First-principles data

formula & symmetry & method & result \\
\hline
rhombohedral CuRbCs$_{4}$Sb$_{2}$ & R$\bar{3}$m & HSE06 & unit cell volume (hexagonal axes) 1076 Å³; number of atoms in the cell 24; volume per atom 44.84 Å³ \\
Ba2ZnO2Br2 & C2/m & r2SCAN+rVV10 & unit cell volume (Z = 2) 341.7 Å³ \\